- tetragonal CuGa2AsSe2 [I-4m2, #119]: GW (G₀W₀@r2SCAN) theoretical band gap 0.43 eV
- SrIrO4 [Pbcm], (001) surface, ending in half a plane of IrO over O: r2SCAN meta-GGA tensile surface stress averaged over directions 0.4 N/m